Calculated properties

tetragonal ordered Rb0.5K0.5MgH3 (P4/mmm, no. 123)
functional: HSE06
net magnetic moment μ: 0.00 Bohr magnetons per atom

tetragonal KIrCl2F4 (P42/mcm, no. 132)
functional: r2SCAN
net magnetic moment μ: 0.00 Bohr magnetons per atom